Simulation summary

## InGa7Se7S [P3m1]
r²SCAN+D3(BJ) results
unit cell dimension a: 3.762 Å
lattice constant c: 32.23 Å
density: 4.992 g/cc
average nearest-neighbor distance ⟨dNN⟩: 2.457 Å
shortest Ga–neighbor distance in the first coordination shell: 2.383 Å
first-shell Ga bond distance (max.): 2.605 Å

## Y2AuSi2 [P4/mbm]
r2SCAN results
average partial charge on yttrium by Bader partitioning: 1.61 e
average partial charge on gold by Bader partitioning: -1.27 e
average partial charge on silicon by Bader partitioning: -0.97 e

## BaGa3Al [I4mm]
r2SCAN results
11 component of the elastic stiffness tensor in Voigt notation: 84.7 GPa
12 component of the elastic stiffness tensor in Voigt notation: 31.4 GPa
13 component of the elastic stiffness tensor in Voigt notation: 39.4 GPa
33 component of the elastic stiffness tensor in Voigt notation: 96.2 GPa
44 component of the elastic stiffness tensor in Voigt notation: 44.5 GPa
66 component of the elastic stiffness tensor in Voigt notation: 38.6 GPa

## TiP (titanium(III) phosphide) [P6_3/mmc], (10-12) face
r2SCAN results
E_vac − EF: 3.35 eV

## Ta4Ru5Rh [C2/m]
r2SCAN results
dNN(Ta–Ru): 2.61 Å
dNN(Ta–Rh): 2.67 Å

## orthorhombic Ag2SeO4(011)/cubic CdSe(110) heterointerface
r²SCAN+rVV10 with HSE06 band edges results
VBM of Ag2SeO4 relative to CdSe: -0.95 eV
CBM of Ag2SeO4 relative to CdSe: -0.30 eV

## C2H8AsNO3 [P2_1]
r²SCAN+rVV10 results
dNN(H–O): 0.98 Å
dNN(H–N): 1.03 Å
dNN(C–H): 1.09 Å
dNN(As–O): 1.71 Å

## SO2 (sulfurous anhydride) [Aea2]
r²SCAN+rVV10 results
44 component of the elastic stiffness tensor in Voigt notation: 2.6 GPa
55 component of the elastic stiffness tensor in Voigt notation: 6.0 GPa
66 component of the elastic stiffness tensor in Voigt notation: 15.3 GPa

## RuSbTe [P2_1]
r2SCAN results
conduction-band effective mass: 1.70 mₑ

## Sr3B6O11F2 [P2_1], S_{F} defect, 2a position with (x, y, z) = (0.37, 0.92, 0.39)
r²SCAN with HSE06 band edges results
zero-phonon line (ZPL) for electron capture at q = 0: 4.34 eV
Franck-Condon shift dFC for capture of an electron by a center of charge 0: 1.26 eV
mean energy of the phonons coupled to electron capture by a center of charge 0: 55 meV
Huang–Rhys factor (lower bound) for electron capture in the 0 charge state: 22.7
classical electron capture barrier for charge state 0: 1.90 eV
vertical emission energy for radiative electron capture by the 0 state: 3.09 eV

## Mn4AuS8 [F-43m]
r2SCAN results
elastic shear modulus: 25.6 GPa
Young's modulus of elasticity: 67.9 GPa
negative ratio of transverse to axial strain: 0.33
density: 4.54 g/cc
bulk modulus B: 66.0 GPa
universal anisotropy: 0.63

## cubic SrO(100) with an orthorhombic Y3Ge4(001) overlayer
r²SCAN+rVV10 with HSE06 band edges results
remark: this method failed a lab check: a barrier's change between two metals on one substrate
n-type barrier height: 0.934 eV
p-type barrier height: 3.84 eV

## Rb4B9Se9 [P-1]
r²SCAN + SOC results
spin splitting of the valence band: 0.00 meV
valence-band spin-splitting constant: 0.00 eV Å
spin-orbit-induced spin splitting in the conduction band: 0.00 meV
spin-splitting coefficient α for conduction electrons: 0.00 eV Å

## Sr2Si2O5(OH)2·H2O [Fdd2]
r2SCAN results
vibrational Helmholtz energy A_vib at 50 K: 136 meV/atom
vibrational Helmholtz energy A_vib at 100 K: 134 meV/atom
vibrational Helmholtz energy A_vib at 200 K: 127 meV/atom
vibrational Helmholtz energy A_vib at 298 K: 114 meV/atom
vibrational Helmholtz energy A_vib at 600 K: 47 meV/atom
vibrational Helmholtz energy A_vib at 1000 K: -89 meV/atom

## ordered Mo3Ga0.5Al0.5 [Pm-3]
r2SCAN results
L* (CIELAB colour): 81
color coordinate a*: -1
CIELAB b*: 2
chroma C*: 2

## RbBr6Cl [P1]
r²SCAN+rVV10 results
dNN(Br–Br): 2.40 Å
dNN(Br–Cl): 2.47 Å
dNN(Rb–Cl): 3.23 Å

## V2Rh2Au [P4/mbm]
r2SCAN results
net magnetization: 0.00 μB/atom

## BiFe2ScO6 [R3]
r²SCAN+U results
vibrational Helmholtz energy A_vib at 50 K: 60 meV/atom
vibrational Helmholtz energy A_vib at 100 K: 58 meV/atom
vibrational Helmholtz energy A_vib at 200 K: 49 meV/atom
vibrational Helmholtz energy A_vib at 298 K: 32 meV/atom
vibrational Helmholtz energy A_vib at 600 K: -59 meV/atom
vibrational Helmholtz energy A_vib at 1000 K: -235 meV/atom

## KHgSb [P6_3/mmc]
HSE06 + SOC results
σ/τ at zero doping and T = 300 K: 0.017 ×10¹⁸ per Ω m s
σ/τ at zero doping and T = 600 K: 0.62 ×10¹⁸ per Ω m s
σ/τ at zero doping and T = 900 K: 2.5 ×10¹⁸ per Ω m s

## Ba5In5Sn [P-6m2]
r2SCAN results
hyperbolic bandwidth: 0.00 eV
average interband ε₂ between 800 and 2500 nm: 25

## Ba4PdO6 [R-3c]
r2SCAN results
conduction-band effective mass: 4.00 mₑ

## NiTiO3 [R3c], (11-20) surface, ending in O over O and O
r²SCAN+U results
shift of the outer O atoms toward the vacuum, relative to the slab midplane: -0.71 Å

## GaTi4Si3Se4 [P-42m]
r2SCAN results
density: 5.56 g/cc
decomposition energy (negative if stable): 45 meV/atom
cohesive energy of the solid: 4.71 eV/atom
density of states at the Fermi energy: 0.26 per eV per atom

## Cu3SbTe4 [I-42m], (100) face, thickness t = 9.0 Å
r2SCAN results
E_vac − EF: 5.07 eV